DFT results

r2SCAN+rVV10 predicts that GaNaGe₂O₆ pyroxene has a unit cell volume of 449.2 Å³, a number of formula units Z of 4 and a volume per atom of 11.23 Å³.

PET-OMAD-S (machine-learned potential) predicts that ZnAuPd (space group I4mm) has a conventional cell volume of 88.95 Å³, a number of formula units Z of 2 and a volume per atom of 14.82 Å³.

r2SCAN+rVV10 predicts that BiGeRuO₇ (space group P1̄) has a conventional cell volume (20 atoms) of 280.6 Å³.

rev-vdW-DF2 gives Rb4Li2BiSb (space group Amm2) a unit-cell volume of 658.9 Å³ and a number of atoms in the cell of 16.

r2SCAN predicts that orthorhombic VCaO₃ (space group Pnma) has a conventional cell volume of 213.0 Å³ and a number of formula units Z of 4.

SevenNet-l3i5 (machine-learned potential) predicts that InVNbC (space group P3̄m1) has a conventional cell volume (Z = 2) of 119.1 Å³.

r2SCAN predicts that Pt₃Ti₂ (space group Cmcm) has a conventional cell volume of 312.5 Å³ and a number of atoms in the cell of 20.

SevenNet-l3i5 (machine-learned potential) predicts that Pd₂Co₂V₃TiSi₄ (space group Pm) has a unit-cell volume of 159.1 Å³ and a number of atoms in the cell of 12.

MACE-MPA-0 (machine-learned potential) predicts that CdB₂SiO₆ (space group R3̄) has a volume of the unit cell (hexagonal axes, Z = 3) of 283.5 Å³.

r2SCAN0 gives vanadium aluminium carbide MAX phase a unit cell volume of 92.00 Å³, a number of atoms in the cell of 8 and a volume per atom of 11.50 Å³.

HSE06 predicts that Cd₃MgTe₄ (space group Amm2) has a volume of the conventional unit cell of 558.4 Å³, a number of formula units Z of 2 and a volume per atom of 34.90 Å³.

r2SCAN gives potassium metaniobate (KNbO₃) (space group R3̄) a unit cell volume (hexagonal axes, 30 atoms) of 456.1 Å³ and a volume per atom of 15.20 Å³.